r2SCAN predicts that Ti5O9(001) (P-1, No. 2) (O termination above Ti2O and O) has an E_surf of 1.33 J/m2.

r²SCAN+D3(BJ) gives MgHfAs2(11-20) (R-3m, No. 166) (d_slab = 5.7 Å) an E_surf of 1.60 J/m2.

r2SCAN predicts that AgZn2InTe4(101) (I-42m, No. 121) has an E_surf of 0.36 J/m2.

r2SCAN predicts that the (0001) surface of Sc2Os3Ge (R-3m) has an E_surf of 1.53 J/m2.

r²SCAN+rVV10 predicts that the (10-1) surface of C13H14Cl2N2Pb (P21/m) (ending in Pb over 2 H) has an E_surf of 0.19 J/m2.

r²SCAN+rVV10 gives the (1-10) surface of C7H5LaO7S (P-1) (ending in 2 H (out of 3 H) over H (out of 3 H) and CHO2) an E_surf of 0.29 J/m2.

HSE12s predicts that Rh3In4(0001) (R-3m, No. 166) (d_slab = 14.5 Å) (remark: doubtful: it includes the strain energy of another functional's geometry) has an E_surf of 1.09 J/m2.

PBEsol gives the (10-10) surface of Ta2RuFe3 (P63/mmc) (8.2 Å film) an E_surf of 3.25 J/m2.

r²SCAN+rVV10 predicts that Ag2HgSiTe3S(001) (Cm, No. 8) (remark: may be polar) has an E_surf of 0.63 J/m2.

r²SCAN+D4 predicts that Y2GeCl2(0001) (R-3m, No. 166) has an E_surf of 0.07 J/m2.

r²SCAN+rVV10 gives MgRu2O8(001) (P1, No. 1) an E_surf of 0.17 J/m2.

r2SCAN predicts that BaRh3Si2(010) (Imma, No. 74) has an E_surf of 1.51 J/m2.

WC gives the (100) surface of LaZrNbN3 (P21/m) (11.2 Å film) (remark: doubtful: it includes the strain energy of another functional's geometry) an E_surf of 2.33 J/m2.

r²SCAN+SOC predicts that the (10-10) surface of MgYAl (P-62m) (19.0 Å film) has an E_surf of 1.42 J/m2.

HSE06 gives Hf4AuZnN2(11-20) (P-6m2, No. 187) (d_slab = 6.4 Å) (remark: doubtful: it includes the strain energy of another functional's geometry) an E_surf of 1.93 J/m2.

r2SCAN gives BaSrGaNbO6(211) (F-43m, No. 216) an E_surf of 1.32 J/m2.

r2SCAN predicts that Hf5NbC6(10-13) (P3_112, No. 151) has an E_surf of 3.02 J/m2.

r2SCAN predicts that YIr2B2C(114) (I4/mmm, No. 139) has an E_surf of 1.93 J/m2.

r2SCAN predicts that Y6MnBi2(10-10) (P-62m, No. 189) has an E_surf of 0.88 J/m2.

PBEsol predicts that Sc6Hf2Zr(001) (Amm2, No. 38) has an E_surf of 1.38 J/m2.

r²SCAN+rVV10 predicts that Pb8Bi9Te9(100) (C2/m, No. 12) has an E_surf of 0.34 J/m2.

r²SCAN+D4 predicts that the (10-17) surface of W2Si3As3SeS3 (R3) (remark: may be polar) has an E_surf of 0.88 J/m2.

PBEsol predicts that CsY2TlSe4(11-20) (P-6m2, No. 187) (d_slab = 6.2 Å) has an E_surf of 0.61 J/m2.

r2SCAN gives the (100) surface of Y2RuZn4 (P4/nmm) (ending in 2 Zn over Y2Ru) an E_surf of 1.42 J/m2.